Calculated properties

Crystal; Space group; Functional; Unit cell volume (14 atoms) [Å³]
CoTi2Se4; C2/m, #12; r2SCAN; 265.6